Na3PuI6 in C2 | r2SCAN+rVV10 | ΔH_f: -1.4 eV atom⁻¹
strontium scandate in Pnma, missing Sc atom (v_Sc), 4c site at fractional coordinates (0.07, 0.25, 0.39), growth optimized for forming this defect | r2SCAN with HSE06 band edges (remark: further charges may be stable) | formation energy (charge +1, Fermi level at VBM): 4.17 eV | formation energy (charge 0, Fermi level at VBM): 5.29 eV | formation energy (charge -1, Fermi level at VBM): 6.23 eV | formation energy (charge -2, Fermi level at VBM): 6.99 eV | formation energy (charge -3, Fermi level at VBM): 8.96 eV
CsTl2CuCl5 in I422 | r2SCAN+U+rVV10 | maximum local spin magnetic moment μ_spin within a sphere: 0.55 μB | min E(other magnetic orders) − min E(altermagnetic orders): -0.4 meV per magnetic atom
AcPuN2I in P21/m | HSE | computed energy gap: 1.9 eV
CsRbF4 in I41/amd | r2SCAN+SOC (remark: doubtful: it includes the strain energy of another functional's geometry) | energy relative to the Cmmm ordering: -32.11 meV/atom
Hf4MoN4 in I4/m | r²SCAN | shear modulus: 155 GPa | Young modulus: 387 GPa
magnesium germanium phosphide in P-4m2 | r²SCAN (remark: signs depend on the cell's orientation) | piezoelectric strain coefficient d15: -1.9 pC/N | piezoelectric strain coefficient d31: -0.9 pC/N
Sc3RhSi3 in C2/m | r²SCAN | unscreened free-carrier plasma energy ħω_p: 2.48 eV | minimum unscreened ħω_p over polarizations: 2.31 eV | energy of the lowest plasmon mode: 17.00 eV | fraction of incident sunlight absorbed by an opaque specimen: 50 % | luminous transmittance T_lum for a 10 nm thin film: 30 % | hyperbolic bandwidth: 0.00 eV
Ti6WGa5 in C2/m | r²SCAN | product of resistivity and electron mean free path along the least favourable axis: 22.9 ×10⁻¹⁶ Ω m²
oxygen in Cmcm, P = 6 GPa | SCAN+rVV10 | V/N: 9 Å³ per atom
MgLaNi2Ga2 in P-3m1 | TM | computed energy gap: 0.0 eV
AgPN2 in I-42d | r2SCAN shifted to the HSE06 gap | ordinary-ray index of refraction at a wavelength of 589 nm: 2.32 | refractive index along the c axis at 589 nm: 2.27
Tb8CoGa3 in P63mc | r²SCAN | mean net atomic charge of Tb from Bader analysis: 1.10 e | mean net atomic charge of Co from Bader analysis: -2.47 e | mean net atomic charge of Ga from Bader analysis: -2.10 e
Sc2B2C in R-3m, spin-orbit: if heavy | r2SCAN with the coupling to phonons | Sommerfeld constant from r2SCAN with any spin-orbit coupling correction included: 3.20 mJ/(mol K²)
V4WCr5 in P4/mmm | r²SCAN (remark: metallic, and in good metals electrons carry most of the heat) | bulk-to-shear modulus ratio: 2.15 | compressional wave velocity: 5.61 km/s | transverse speed of sound: 3.01 km/s | average elastic wave velocity v_m: 3.36 km/s | θ_Debye: 427 K | minimum lattice thermal conductivity κ_min: 1.2 W/mK
Ta2NbTe2Se4 in P3m1 | r2SCAN+rVV10 | net spin moment: 0.0 Bohr magnetons per atom
Ag2Zn4Ga5 in C2/m | r²SCAN | average atomic basin volume of silver from Bader analysis: 18.5 Å³ | average atomic basin volume of zinc from Bader analysis: 15.6 Å³ | average atomic basin volume of gallium from Bader analysis: 17.4 Å³
Al3NPAs in P3m1, ε_biax = +0.5% in the (11-20) plane | r²SCAN (remark: without LO-TO splitting) | ω_max(Γ): 688 cm^-1
BaZnGe in P63/mmc | r²SCAN | temperature derivative of thermal pressure in the a direction at 300 K: 2.0 MPa/K | b-axis thermal pressure coefficient at 300 K: 2.0 MPa/K | compressive thermal stress along c per unit temperature rise in a fixed cell at 300 K: 2.0 MPa/K
LaCoZn2Ga in P4/mmm | r²SCAN | optical reflectivity R at 450 nm: 45 % | optical reflectivity R at 550 nm: 51 % | optical reflectivity R at 633 nm: 51 % | optical reflectivity R at 650 nm: 50 %
Hf2Zr2C3S in Cmm2, 2/2 superlattice | r²SCAN | V/N: 14 Å³ per atom
NaAuTe in P63/mmc | r2SCAN+SOC (remark: The undoped crystal's own electrons and holes change the coefficient by 10 μV/K or more up to 10²⁰ per cm³ at 300 K, up to 10²⁰ at 600 K and up to 10²⁰ at 900 K, and the second set's often at heavier doping and lower temperature too. Those values, of which some even have their sign reversed, hang on the overlap, and on giving electrons and holes the same relaxation time. r2SCAN can close a real gap) | σ_aa/τ at zero doping and T = 300 K: 13 ×10¹⁸ per Ω m s | σ_aa/τ at zero doping and T = 600 K: 19 ×10¹⁸ per Ω m s | σ_aa/τ at zero doping and T = 900 K: 26 ×10¹⁸ per Ω m s | intrinsic c-axis conductivity normalised by the relaxation time τ at 300 K: 0.54 ×10¹⁸ per Ω m s | intrinsic c-axis conductivity normalised by the relaxation time τ at 600 K: 0.71 ×10¹⁸ per Ω m s | intrinsic c-axis conductivity normalised by the relaxation time τ at 900 K: 0.84 ×10¹⁸ per Ω m s
Ba2MnTeO6 in Fm-3m, ε_biax = -0.75% in the (001) plane | PBE0 (remark: not the ground state; without LO-TO splitting) | ω_max(Γ): 725 cm^-1
Y4PdSe2S in P2/m | r²SCAN | average atomic basin volume of yttrium from Bader analysis: 15.9 Å³ | average atomic basin volume of palladium from Bader analysis: 32.9 Å³ | average atomic basin volume of selenium from Bader analysis: 31.9 Å³ | average atomic basin volume of sulfur from Bader analysis: 28.1 Å³